Simulation summary

- NiRh3Pt4 (I4/mmm): r2SCAN meta-GGA Ni 3d PDOS at EF (states/eV/Ni atom) 1.37, Rh 4d PDOS at EF (states/eV/Rh atom) 1.37, Pt 5d PDOS at EF (states/eV/Pt atom) 0.94
- Cr5Ni5Rh2 (C2/m): r2SCAN meta-GGA E_form 0.02 eV atom⁻¹